Computed values

According to r2SCAN+rVV10 with HSE06 band edges, a Nb atom occupying a Th lattice site in beta-ThCl$_4$ (remark: further charges may be stable) has a 0–0 transition energy for hole capture starting from charge state -1 of 2.91 eV, a Franck–Condon relaxation energy on hole trapping by the -1 charge state of 0.67 eV, a ⟨ħω⟩ (h⁺ capture, initial q = -1) of 31 meV, a S (Huang–Rhys, lower bound) for h⁺ capture at q = -1 of 21.6, a classical activation barrier to radiationless hole capture at a centre of charge -1 of 1.87 eV and a luminescence peak if a centre of charge -1 captures a hole radiatively of 2.24 eV.
At the r2SCAN with HSE06 band edges level, a F atom occupying an O lattice site in SrTe$_3$O$_8$ [No. 84] (8k position, fractional coordinates 0.19, 0.59, 0.19) shows a 0–0 transition energy for hole capture starting from charge state -1 of 2.01 eV, a Franck–Condon relaxation energy on hole trapping by the -1 charge state of 1.04 eV, a ⟨ħω⟩ (h⁺ capture, initial q = -1) of 54 meV, a S (Huang–Rhys, lower bound) for h⁺ capture at q = -1 of 19.4, a classical activation barrier to radiationless hole capture at a centre of charge -1 of 0.22 eV and a luminescence peak if a centre of charge -1 captures a hole radiatively of 0.97 eV.